Calculated properties

crystal & space group & functional & AlClBr$_{2}$–AlClI$_{2}$ mixing energy (P1 endmembers as reference) [meV per atom] \\
\hline
AlClIBr & P1 & vdW-DF3-opt1 & 7.492 \\